First-principles data

PBE gives the MoN₂V (11-20) surface (P6₃/mmc, No. 194) (5.6 Å thick film) a calculated Eg of 0.00 eV.

HSE06+D3 gives I₄PdPt (R32, No. 155) a calculated Eg of 0.57 eV.